Calculated properties

Q: What does r2SCAN give for MnSc2Sn2 (No. 12)?
A: The maximum sphere-projected spin moment is 3.72 Bohr magnetons.

Q: What does HSE06 with spin-orbit coupling give for Bi2Se2Te (No. 166)?
A: The HSE06+SOC band gap is 0.26 eV, the signed inversion gap at the HSE06 level (positive if normal, negative if inverted) is -0.49 eV and the HSE06 topologically non-trivial gap is 0.26 eV.